Calculated properties

Cs2PbGeBr6 [Fm-3m]
functional: r2SCAN+rVV10
crystal density: 4.64 g/cc
atomisation energy per atom: 3.10 eV per atom

MnP [P63/mmc]
functional: DFT-r2SCAN
crystal density: 5.06 g/cc
atomisation energy per atom: 3.86 eV per atom
Fermi-level density of states: 0.524 per eV per atom
expt.: MnP (Pnma): density 5.706 g/cm³ (X-ray)